formula; symmetry; functional; remark; result
InGa3Al2As6; Cm, no. 8; DFT-r2SCAN; -; unit cell volume (Z = 2) 568.8 Å³
InAl3P4; P3m1, no. 156; DFT (LDA); -; "volume of the conventional unit cell 169.3 Å³; number of formula units Z 1"
Sr2ZnBi2; Ibam, no. 72; PET-MAD-S 1.6 (machine-learned potential); -; "unit-cell volume 673.6 Å³; number of atoms in the cell 20"
Co2PtPd; P4/nmm, no. 129; EAM (force field); -; volume of the conventional unit cell (Z = 2) 103.2 Å³
Sc4RuPd2Zn; R-3m, no. 166; optPBE-vdW; -; conventional cell volume (hexagonal axes, 24 atoms) 431.2 Å³
cesium tin triiodide; Pnma, no. 62; DFT-HSE06; it relaxed far from the starting structure; unit cell volume (20 atoms) 955.6 Å³
V3RhAu; I4mm, no. 107; DFT-r2SCAN; -; "volume of the conventional unit cell 142.4 Å³; number of formula units Z 2"
TaRhNi2; P4/mmm, no. 123; DFT-PBEsol; -; "unit-cell volume 50.93 Å³; number of formula units Z 1"
BeAl2O4; Imma; DFT-r2SCAN; -; "unit cell volume (Z = 12) 686.3 Å³; volume per atom 8.170 Å³"
BaIrIn4; Pmma, no. 51; DFT-r2SCAN; -; cell volume V (12 atoms) 307.8 Å³
LiGeNO; R3m; SCAN+rVV10; doubtful: the cell isn't fully relaxed; "unit cell volume (hexagonal axes) 126.7 Å³; number of formula units Z 3; volume per atom 10.56 Å³"
BiTeI; P3m1; r²SCAN-L; -; conventional cell volume (Z = 1) 121.9 Å³
Be2Zn4S2TeSe3; C2; DFT-PBEsol; -; "cell volume 485.1 Å³; number of formula units Z 2"
CsYP4O12; P21/c; DFT-r2SCAN; -; unit cell volume (72 atoms) 979.9 Å³
ordered In0.5Ga0.25Al0.25Sb; R3m, no. 160; DFT-PBEsol; -; cell volume (hexagonal axes, 24 atoms) 762.2 Å³
Bi2Br3Cl3; P3; HSE06+D3; -; "conventional cell volume 227.3 Å³; number of formula units Z 1"
ordered PtS1.5Te0.5; P-1, no. 2; DFT-PBEsol; -; "conventional cell volume 239.2 Å³; number of atoms in the cell 12"
CrTi2ZrN4; R3m, no. 160; DFT-r2SCAN; -; "unit cell volume (hexagonal axes) 239.5 Å³; number of formula units Z 3"
4H-SiC; P63mc; Tersoff (force field); -; volume of the unit cell (8 atoms) 82.84 Å³
1T-germanium(IV) sulfide; P-3m1, no. 164; optB86b-vdW; -; unit cell volume (3 atoms) 59.49 Å³
CaAlC2; P-1, no. 2; r²SCAN+rVV10; -; unit cell volume (Z = 12) 629.3 Å³
AgBC4As4; P-43m, no. 215; DFT (LDA); -; "volume of the conventional unit cell 295.1 Å³; number of atoms in the cell 10"
CsFeInH6; P312, no. 149; DFT-r2SCAN; -; "conventional cell volume 119.6 Å³; number of atoms in the cell 9"
MnHg2S3; I-4m2; DFT-PBEsol; -; "volume of the unit cell 279.2 Å³; number of formula units Z 2"